First-principles data

compound & space group & case & theory & remark & result \\
\hline
Ti$_{39}$Al$_{30}$W$_{25}$Ta$_{6}$ glass & - & - & DFT (r2SCAN) & a learned potential made the glass; some cells are partly ordered; this method failed its lab check & thermal conductivity k at 300 K 4.40 W/mK; electronic thermal conductivity κ$_{e}$ at T = 300 K 3.89 W/mK; lattice thermal conductivity at 300 K 0.51 W/mK \\
GdSi & Pnma & - & DFT (r2SCAN) & - & main component V$_{zz}$ of the EFG tensor at Gd -4.46 ×10²¹ V/m²; quadrupole asymmetry parameter for gadolinium 0.10; absolute value of the nuclear quadrupole coupling constant of gadolinium 137 MHz; frequency of the uppermost Gd NQR line 68.5 MHz; main component V$_{zz}$ of the EFG tensor at Si -2.88 ×10²¹ V/m²; quadrupole asymmetry parameter for silicon 0.65 \\
RuCoF$_{6}$ & P312 & - & DFT (r2SCAN) & - & volumetric mass density 4.809 g/cc; average nearest-neighbour interatomic distance 1.945 Å; length of lattice vector a 4.848 Å; lattice constant c 4.649 Å; ⟨d$_{NN}$⟩ (Co site, 6-fold coordination) 1.981 Å \\
V4O3F9 & P1 & (010) surface, ending in 3 F (out of OF5) over 2 V and, on the other side, ending in OF2 (out of OF5) over V & r²SCAN+U & - & γ$_{avg}$ 0.82 J/m^2; mean surface stress (f$_{xx}$ + f$_{yy}$)/2 (tension positive) -0.2 N/m \\
MoVF$_{6}$ & R$\bar{3}$ & - & r²SCAN+U & - & energy above the convex hull 0.0 meV per atom; volumetric mass density 4.10 g/cc \\
Na2TiF6 & P321 & - & DFT (r2SCAN) & - & centroid of the Na-projected phonon DOS 193 cm-1; centroid of the Ti-projected phonon DOS 363 cm-1; centroid of the F-projected phonon DOS 289 cm-1 \\
RbY(SeO3)Cl2 & P-1 & (001) surface, ending in Rb over Cl, Cl, Se, O and O & DFT (r2SCAN) & - & surface energy 0.11 J/m^2 \\
LaPS$_{4}$ & P2$_{1}$/m & - & r²SCAN+rVV10 & - & m$_{e}$* at 20° from the (100) plane normal 0.49 m_0; m$_{e}$*[010] 0.83 m_0; electron effective mass along an axis tilted 19 degrees from [10$\bar{1}$] 0.93 m_0 \\
AgHg2InSe4 & Cm & - & GW (G0W0@HSE06) & - & QP renormalization factor Z$_{VBM}$ 0.70; spectral weight of the quasiparticle peak at the CBM 0.72 \\
RuSeS & P213 & at 600 K & DFT (r2SCAN) & - & wavenumber below which vibrational modes carry 50% of the heat current 92 cm-1; wavenumber below which vibrational modes carry 90% of the heat current 163 cm-1 \\
GaGeSe & R$\bar{3}$m & - & r²SCAN+rVV10 & - & mean Ga on-site force constant 143 N/m; mean Ge on-site force constant 217 N/m; mean Se on-site force constant 116 N/m \\
In$_{2}$ZnCa & Cmcm & - & DFT (r2SCAN) & - & volume 23.6 Å³/atom \\